Simulation summary

Sn2AsP (space group R-3m), 119Sn Mössbauer spectrum / r2SCAN / Sn Mössbauer shift δ (w.r.t. CaSnO3 or SnO2): 2.48 mm/s / ΔEQ(Sn): 0.00 mm/s
In2LiAsTe2 (space group I-4m2, no. 119) / PBEsol / formation energy: -0.44 eV atom⁻¹
beta-CdP2 (space group P43212) / r²SCAN with spin–orbit coupling / intrinsic σ/τ at 900 K: 0.00049 ×10¹⁸ per Ω m s
zinc indium gallium oxide (ZnInGaO4) (space group R3m, no. 160), W_In defect / HSE06 (remark: further charges may be stable) / structural relaxation energy after a defect of charge +2 captures a hole: 0.94 eV / mean phonon energy ħω for hole capture at q = +2: 73 meV / Huang–Rhys factor (lower bound) for hole capture in the +2 charge state: 12.8
intermetallic CaRhIn2 (space group Cmcm, no. 63) / r2SCAN / rigidity modulus: 25.6 GPa / Young's modulus E: 68.6 GPa / Poisson's ratio σ: 0.34 / calculated density: 6.97 g/cm³ / bulk modulus B: 69.7 GPa / universal anisotropy index (5G_V/GR + KV/KR − 6): 2.7
Ba2NaO6At (space group Fm-3m, no. 225) / PET-MAD-S 1.6 (machine-learned potential) / aggregate compressional wave velocity VP: 4.815 km s⁻¹ / isotropic aggregate VS: 2.841 km s⁻¹ / elastic-constant Debye temperature TD: 377.8 K
K2CuGaF6 (space group C2/m) / r²SCAN+D4 / formation energy: -2.59 eV atom⁻¹
intermetallic Zr2Rh4Zn3 (space group C2/m, no. 12) / r2SCAN / bare Drude plasma energy: 3.89 eV / unscreened plasma energy (minimum over polarisation directions): 3.70 eV / energy of the lowest plasmon mode: 13.78 eV / solar absorptance αs (opaque): 44 % / visible light transmission (VLT) through a 10 nm film: 23 % / width of the energy range where the principal components of Re ε differ in sign: 0.00 eV
gallium scandium indium nitride (GaScIn2N4) (space group I4/mmm, no. 139), at 8 GPa / HSE06 / cell parameter a: 4.495 Å / c-axis length: 8.790 Å / calculated density: 7.485 g/cm³ / mean nearest-neighbour distance: 2.163 Å / ⟨dNN⟩ (Ga site, 6-fold coordination): 2.195 Å
intermetallic YScAg2 (space group P4/mmm, no. 123) / r2SCAN / σ_abs/V for a small spherical nanoparticle in water at λ = 400–700 nm: 29 μm²/μm³ / σ_abs/V for a small spherical nanoparticle in water at λ = 700–1350 nm: 9.1 μm²/μm³
CoSbP2O8 (space group P-1, no. 2) / r²SCAN+U / Co 3d orbital occupancy per atom: 7.2 / occupied Co 3d band centre relative to the VBM: -2.44 eV / Sb 5s orbital occupancy per atom: 1.2 / occupied Sb 5s band centre relative to the VBM: -7.44 eV / Sb 5p orbital occupancy per atom: 1.2 / occupied Sb 5p band centre relative to the VBM: -6.05 eV
TiFe2Zn (space group P4/mmm), on the lattice of TiFe2Cd / r²SCAN+rVV10 (remark: doubtful) / magnetic moment per atom: 0.97 μB/atom
YHAt2 (space group P63/mmc, no. 194) / r²SCAN+rVV10 shifted to the HSE06 gap / E_onset (direct absorption, α = 1/μm): 3.51 eV / calculated absorption onset relative to the band gap: 0.35 eV / E_onset (direct absorption, α = 10/μm): 3.64 eV / α_dir(589 nm): 0.00 per μm / limiting efficiency of a 0.5-micrometre-thick solar cell based on the direct absorption spectrum: 1.1 %
intermetallic CoNiCuAl3 (space group Amm2, no. 38) / HSEsol / DOS within ~0.2 eV of EF: 0.310 states/eV per atom
Sn3Ta2S2Se8 (space group P3m1, no. 156) / r²SCAN+rVV10 / mean atomic volume: 24.1 Å³/atom
scandium zirconium oxide (Sc2Zr8O19) (space group P-4m2, no. 115), p-type carriers / r²SCAN with spin–orbit coupling (remark: The holes are so heavy that they may hop rather than move in bands, which the calculation assumes) / Seebeck coefficient S at T = 900 K and doping concentration 1e+18 cm⁻³: 794 μV/K / Seebeck coefficient S at T = 900 K and doping concentration 1e+19 cm⁻³: 596 μV/K / Seebeck coefficient S at T = 900 K and doping concentration 1e+20 cm⁻³: 398 μV/K / Seebeck coefficient S at T = 900 K and doping concentration 1e+21 cm⁻³: 199 μV/K
α-quartz-type GaAsO4, V_O defect, site 6c at 0.1 0.7 0.79, in the growth that favours it most / r²SCAN with HSE06 band edges (remark: further charges may be stable) / formation energy in the +2 charge state with the Fermi level at the valence band maximum: -3.80 eV / formation energy in the +1 charge state with the Fermi level at the valence band maximum: -1.10 eV / formation energy in the 0 charge state with the Fermi level at the valence band maximum: 1.31 eV
ruthenium diboride-type RuB2 (210) with an Ir (111) overlayer / r²SCAN+rVV10 / work of separation W_sep: 4.03 J m-2 / work of adhesion Wad (at most 2γ_metal): 4.03 J m-2 / Young contact angle θY: 67 deg / interfacial distance: 1.39 Å
durangite (NaAlAsO4F) / r2SCAN / one-dimensional r.m.s. amplitude of vibration of sodium atoms at 298 K: 0.116 Å / one-dimensional r.m.s. amplitude of vibration of aluminum atoms at 298 K: 0.065 Å / one-dimensional r.m.s. amplitude of vibration of arsenic atoms at 298 K: 0.059 Å / one-dimensional r.m.s. amplitude of vibration of oxygen atoms at 298 K: 0.083 Å / one-dimensional r.m.s. amplitude of vibration of fluorine atoms at 298 K: 0.081 Å
intermetallic Y2Zn17 (space group R-3m, no. 166) / PBEsol / magnetic moment per atom: 0.00 μB/atom
Zr11Ir4Zn9 (space group Cmmm) / r2SCAN / average partial charge on zirconium by Bader partitioning: 1.34 e / average partial charge on iridium by Bader partitioning: -1.99 e / average partial charge on zinc by Bader partitioning: -0.76 e
MgCa3Li6P2N8(1-10) (space group P1, no. 1) / r2SCAN (remark: may be polar) / surface energy γ: 1.25 J m-2
cesium silver cerium chloride (CsAgCeCl6) (space group P-31c, no. 163) / r²SCAN+rVV10 / cesium electric field gradient (Vzz): -6.66 ×10²¹ V/m² / electric field gradient asymmetry η at the cesium nucleus: 0.00 / abs(CQ) for Cs: 0.552 MHz / highest nuclear quadrupole resonance frequency of cesium: 0.118 MHz / silver electric field gradient (Vzz): 0.80 ×10²¹ V/m² / electric field gradient asymmetry η at the silver nucleus: 0.00
intermetallic CoPt4Cu3 (space group I4/mmm, no. 139) / PBEsol+DMFT / largest screened d-shell local moment in the paramagnetic phase: 1.727 Bohr magnetons / largest instantaneous d-shell magnetic moment: 1.957 Bohr magnetons